Computed values

When trigonal ordered HfTe0.5Se1.5 in P-3m1, #164 is calculated with r²SCAN+rVV10 shifted to the HSE06 gap, the static index of refraction (electronic only) is 3.41, the clamped-ion dielectric permittivity ε(∞) is 11.6, the n(589 nm) is 4.11, the double refraction at long wavelengths is 0.694, the Δn at 589 nm is 1.254 and the direct-transition absorption onset at α = 1 × 10⁴ cm⁻¹ is 0.73 eV. When hexagonal lithium borocarbide in P63/mmc, #194 is calculated with Boltzmann equation in r²SCAN+rVV10, the ratio of coherence conductivity κ_c to total lattice thermal conductivity κ_L at 300 K (BTE with the r2SCAN functional) is 0.36 %, the highest-to-lowest directional ratio of lattice thermal conductivity κ_l at 300 K obtained by solving the BTE with r2SCAN force constants is 4.74, the minimum over directions of the lattice thermal conductivity κ_l at 300 K from r2SCAN Boltzmann transport is 28.08 W m-1 K-1, the r2SCAN Boltzmann-equation mean phonon linewidth relative to frequency at 300 K is 0.66 % and the orientation-averaged phonon thermal conductivity at 300 K from r²SCAN Boltzmann transport calculations is 98.16 W m-1 K-1.